Calculated properties

Compound & Space group & Method & S$_{vib}$(50 K) [J/(mol K)] & S$_{vib}$(100 K) [J/(mol K)] & S$_{vib}$(200 K) [J/(mol K)] & S$_{vib}$(298 K) [J/(mol K)] & S$_{vib}$(600 K) [J/(mol K)] & S$_{vib}$(1000 K) [J/(mol K)] & lab value \\
\hline
monoclinic Ba$_{2}$Cu$_{2}$Te$_{2}$S & No. 12 & r²SCAN+rVV10 & 58.1 & 139.3 & 245.7 & 312.2 & 432.6 & 521.5 & - \\
monoclinic V$_{3}$O$_{5}$ & No. 13 & r²SCAN+U & 3.2 & 18.4 & 71.2 & 123.2 & 240.8 & 337.6 & standard entropy 163 J/(mol K) (298 K) \\
Sr2AlO4 & I4/mmm & r2SCAN & 7.7 & 35.0 & 98.0 & 151.2 & 260.4 & 346.5 & - \\
2H-MoS$_{2}$ & - & r²SCAN+rVV10 & 3.3 & 13.2 & 39.3 & 62.1 & 109.5 & 146.7 & standard entropy 62.57 J/(mol K) (molybdenite, 298.15 K) \\
CaHf(SO4)3 & R3c & r2SCAN & 41 & 110 & 231 & 330 & 554 & 748 & - \\
AgIn5O8 & F-43m & r2SCAN & 36 & 101 & 227 & 330 & 549 & 721 & - \\
rhombohedral Ca$_{3}$ScRhO$_{6}$ & No. 167 & r2SCAN & 8 & 43 & 134 & 213 & 382 & 517 & - \\
Cs2MgCl4 & Pnma & r²SCAN+rVV10 & 74.9 & 153.3 & 253.4 & 317.1 & 436.1 & 524.3 & - \\
tetragonal Ag$_{3}$InGa$_{2}$Se$_{6}$ & No. 82 & r²SCAN+rVV10 & 103 & 222 & 394 & 505 & 709 & 862 & - \\
orthorhombic Sr$_{2}$MnN$_{3}$ & No. 64 & r2SCAN & 10.2 & 39.0 & 94.8 & 139.2 & 230.4 & 303.6 & - \\
ThTc2 & P63/mmc & r2SCAN & 17.7 & 48.3 & 92.1 & 120.3 & 171.6 & 209.7 & - \\
tetragonal KCuO & No. 139 & r2SCAN & 10.2 & 32.1 & 66.6 & 90.9 & 139.2 & 176.4 & - \\
orthorhombic CsIO$_{4}$ & No. 62 & r2SCAN & 46.8 & 94.2 & 159.0 & 204.0 & 294.6 & 367.2 & standard entropy 184 J/(mol K) (298 K) \\
rhombohedral CuZrNS & No. 166 & r2SCAN & 9.2 & 31.2 & 72.0 & 103.2 & 166.4 & 216.0 & - \\
rhombohedral Ag$_{2}$Ta$_{4}$O$_{11}$ & No. 167 & r2SCAN & 53 & 136 & 286 & 406 & 661 & 869 & - \\
orthorhombic CuHgSeCl & No. 55 & r2SCAN & 38.8 & 82.0 & 140.8 & 178.4 & 246.4 & 297.2 & - \\
tetragonal MnPtSnO$_{6}$ & No. 102 & r²SCAN+U & 6.3 & 30.6 & 92.7 & 148.5 & 278.1 & 386.1 & - \\
MoF5 & Pbcm & r²SCAN+U+rVV10 & 24.6 & 60.6 & 120.0 & 164.4 & 256.2 & 329.4 & MoF5 (monoclinic, C2/m): standard entropy 178.7 J/(mol K) (298 K) \\
cubic Ag$_{3}$Ge$_{5}$P$_{6}$ & No. 217 & r2SCAN & 60 & 158 & 321 & 440 & 671 & 846 & - \\
monoclinic BiS$_{2}$ & No. 12 & r²SCAN+rVV10 & 18.3 & 42.9 & 81.9 & 108.6 & 158.7 & 196.5 & - \\
rhombohedral CdPtF$_{6}$ & No. 148 & r2SCAN & 28.0 & 72.8 & 152.0 & 212.8 & 338.4 & 436.8 & - \\
orthorhombic K$_{2}$VBr$_{2}$F$_{4}$ & No. 69 & r²SCAN+U & 49.5 & 123.3 & 234.0 & 310.5 & 458.1 & 570.6 & - \\
trigonal SrCrTeO$_{6}$ & No. 163 & r2SCAN & 13.5 & 45.0 & 110.7 & 169.2 & 300.6 & 409.5 & - \\
Ga(SO4)F & C2/c & r2SCAN & 6.3 & 27.3 & 74.9 & 115.5 & 210.0 & 290.5 & - \\